When B1 S3 Y4 (Cmmm) (gap: HSE06, wavelength: 365, period: 100, width: 30, height: 150) is calculated with PBEsol, with independent particles, the real part of the film's complex refractive index at 365 nm is 2.28 and the film extinction coefficient at 365 nm is 1.03.